## β-BaB2O4
r2SCAN meta-GGA results
remark: without LO-TO splitting
maximum zone-center phonon frequency (no LO-TO splitting): 1548 cm-1

## Cs3NiGeO5 in P-1
r²SCAN+U results
remark: the magnetic order is undecided
total magnetic moment per atom: 0.10 μ_B/atom

## beta-GaNaO2
r²SCAN, averaged at 300 K results
mean hole effective mass mh*: 3.60 m0

## akimotoite (MgSiO3) in R-3
r²SCAN+U results
total magnetic moment per atom: 0.00 μ_B/atom

## monoclinic InRbSe2 in No. 15
r²SCAN+rVV10 results
ΔHf: -1.12 eV/atom

## rhombohedral CuRb3S2 in No. 167
r²SCAN+rVV10 results
volumetric mass density: 3.17 g/cm3
energy relative to competing phases: -21 meV atom⁻¹
cohesive energy of the solid: 3.19 eV/atom

## orthorhombic Cu2NbTi in No. 47
vdW-DF2 results
DOS near EF (about ±0.2 eV): 1.058 states/eV per atom
mean magnitude of the group velocity on the Fermi surface: 3.498 10⁵ m/s

## orthorhombic Ni3O4 in No. 65
r²SCAN+U+rVV10 results
maximum local moment m_max: 1.66 μ_B
net magnetization: 0.00 T
energy gain of the FM state over the most stable alternative spin configuration: -109 meV per magnetic atom

## tetragonal LuBa2SbS2 in No. 139
HSE06 hybrid DFT results
calculated smallest direct gap: 0.59 eV

## rhombohedral Pd5Mg3Li5Ge5 in No. 160, wavelength: 532, thickness: 10
DFT (PBEsol) results
absolute reflectance anisotropy between polarizations at 532 nm: 3 points

## tetragonal CaCsI2Cl in No. 123
HSE06 hybrid DFT results
calculated smallest direct gap: 5.28 eV

## Dy4Ge3S12 in R3c
r2SCAN meta-GGA results
average volume per atom: 21.5 Å³ per atom

## orthorhombic ScSI in No. 59
vdW-DF-cx results
total magnetic moment per atom: 0.00 μ_B/atom

## orthorhombic PdPtSi2(010) surface in No. 31, 11.1 Å thick film
PET-OMat-S (machine-learned potential) results
surface energy γ: 1.37 J m⁻²

## rhombohedral BaGeB2O6 in No. 148, compare: mixture
DFT (PBEsol) results
V_PBEsol: 11.68 Å³ per atom
formation energy calculated with the PBEsol functional: -2.443 eV/atom

## alpha-Ti, at 9 GPa
r2SCAN meta-GGA results
frequency of the lowest Γ-point optical mode (negative values denote imaginary frequencies): 146.7 cm-1

## KNa2Bi3 in Pmmm
r²SCAN+rVV10 results
average volume per atom: 30.2 Å³ per atom

## rhombohedral ScZnTlTe3 in No. 160
r²SCAN+rVV10 results
average volume per atom: 30.3 Å³ per atom

## trigonal W2Ta in No. 164
LDA+SOC results
DOS near EF (about ±0.2 eV): 0.414 states/eV per atom
mean magnitude of the group velocity on the Fermi surface: 7.681 10⁵ m/s

## orthorhombic LuLaTe3 in No. 63
DFT (PBE) results
average volume per atom: 33.2 Å³ per atom

## tetragonal Sn2CsCl5 in No. 140
r²SCAN+rVV10 with independent particles and HSE06's gap results
ε∞ (IPA): 4.06
νd: 17.0
spread of the absorption onset energy E_onset between polarisations: 0.89 eV
linear absorption coefficient at a wavelength of 589 nm: 0.00 per μm

## orthorhombic In2O3 in No. 62
LAK results
calculated Eg^dir: 1.161 eV
lab value: In2O3 (Ia-3): band gap = 2.61 eV

## orthorhombic SnPtBa2 in No. 63
HSE06 hybrid DFT results
calculated Eg: 0.00 eV

## triclinic Ga4PAsSb2 in No. 1, ordered Cm structure with 46% unlike-atom pairs
r2SCAN meta-GGA results
calculated Eg: 0.00 eV